[r²SCAN] Be2Si2Bi3Sb (C2): harmonic average of the effective mass of holes over crystal directions = 0.147 m_0
[TPSS] KP3O8 (No. 12) (remark: doubtful): harmonic average of the effective mass of holes over crystal directions = 2.253 m_0
[HSE06] KBiSn2O6 (No. 99) (remark: doubtful): harmonic average of the effective mass of holes over crystal directions = 1.365 m_0
[r²SCAN] rocksaline MgMoN2: harmonic average of the effective mass of holes over crystal directions = 0.411 m_0